HSEsol run on B1 Fe2 O12 P3 (#176) (remark: in its own antiferromagnetic order) finished: total moment μ_tot = 0.00 μB per formula unit
r2SCAN run on Cu2 O5 V1 (#164) (remark: the magnetic order is undecided) finished: total magnetic moment per formula unit = 0.95 μB
PBEsol run on Cu2 Ni1 Pd1 (#166) finished: net magnetic moment = 0.07 μB/formula unit
r2SCAN run on Cl3 Cs1 Tl2 (#164) finished: net moment = 0.00 μB/formula unit
PBE run on MgTiNi2Sb2 (I-42d) finished: magnetic moment per formula unit = 0.00 μB
r2SCAN run on Cs3Au3Sb2 (I-43m) finished: net magnetic moment = 0.00 μB/formula unit
r2SCAN run on Fe8Co11Ge4 (P-42m) finished: net magnetic moment = 40.99 μB per formula unit
HSE06+D3(BJ) run on S8 Sn1 Ti1 V2 (#10) (remark: another spin order may be lower) finished: net magnetic moment = 2.11 μB per formula unit
r2SCAN run on Co5 Ge1 Mn6 (#65) finished: total magnetization per formula unit = 25.41 μB
r2SCAN run on As1 Nb1 O5 (#14) finished: total moment μ_tot = 0.00 μB per formula unit
r2SCAN+U run on As1 F3 V2 (#139) finished: total spin moment = 0.00 μB/formula unit
r2SCAN run on C8 Nb3 Sc6 (#162) finished: magnetic moment = 0.87 μB per formula unit
PBE run on alpha-cristobalite SiO2 (P41212) finished: total magnetic moment = 0.00 μB/formula unit
r2SCAN run on B2 Mo1 O6 (#5) finished: net moment = 0.00 μB/formula unit
SCAN run on Mn2 Zn3 Zr1 (#123) finished: net moment per formula unit = 0.00 μB
r2SCAN+rVV10 run on Ni1 Se1 Ta4 W4 (#129) finished: net moment per formula unit = 0.00 μB